TaNiBa4O8 in Cmmm, No. 65 / r2SCAN meta-GGA (remark: another spin order may be lower) / magnetic moment 1.00 μB/formula unit
SnSc2SiSe6 in P-1, No. 2 / r2SCAN+rVV10 / magnetic moment 0.00 μB/formula unit
trigonal Ga2FeS4 / vdW-DF-cx / magnetic moment 0.00 μB/formula unit
YNb2Fe9 in R-3m / r2SCAN meta-GGA / magnetic moment 18.23 μB/formula unit
CoNb2(P2O7)3 in P21/c / r2SCAN+U (remark: the magnetic order is undecided) / magnetic moment 3.0 μB/formula unit
Ni4Co15Fe in P4/mmm, No. 123 / r2SCAN meta-GGA / magnetic moment 33.52 μB/formula unit
wurtzite MgS / HSEsol / magnetic moment 0.00 μB/formula unit
AgHfSi2O7 in C2 / r2SCAN meta-GGA / magnetic moment 0.00 μB/formula unit
SrH2S4 in P21, No. 4 / rev-vdW-DF2 / magnetic moment 0.00 μB/formula unit
CuPO2F2 in Cmcm / r2SCAN+rVV10 / magnetic moment 0.00 μB/formula unit
Hg3Cr in I4/mmm, No. 139 / DFT-LDA (remark: not the ground state) / magnetic moment 0.00 μB/formula unit
BaBi2S4 in C2/c / r2SCAN meta-GGA / magnetic moment 0.00 μB/formula unit
L10 IrV in P4/mmm, No. 123 / r2SCAN meta-GGA / magnetic moment 0.00 μB/formula unit
Ti6VO12 in R-3 / r2SCAN meta-GGA / magnetic moment 5.00 μB/formula unit
YMn16Ga12 in I-43m / DFT (PBE) (remark: another spin order may be lower) / magnetic moment 49.07 μB/formula unit
Mo3YBa4O12 in Immm, No. 71 / r2SCAN+U / magnetic moment 0.00 μB/formula unit
ReScC2 in P63/mmc, No. 194 / r2SCAN meta-GGA / magnetic moment 0.00 μB/formula unit
Hg3O2Cl2 in P21/c, No. 14 / r2SCAN+rVV10 / magnetic moment 0.00 μB/formula unit
PtCrMo2N in P4/mmm, No. 123 / HSE06 hybrid DFT (remark: doubtful; other calculations of this phase find no net moment) / magnetic moment 0.68 μB/formula unit
Ni4Cu in R-3m / DFT (PBEsol) (remark: the magnetic order is undecided) / magnetic moment 2.21 μB/formula unit
Na2CrH2F8 in C2/m / r2SCAN+U / magnetic moment 2.00 μB/formula unit
HgI2 in P-3m1, No. 164 / r2SCAN+rVV10 / magnetic moment 0.00 μB/formula unit
HgPb3S4 in Amm2, No. 38 / r2SCAN meta-GGA / magnetic moment 0.00 μB/formula unit
AuCuPdLi in P4/nmm, No. 129 / r2SCAN meta-GGA / magnetic moment 0.00 μB/formula unit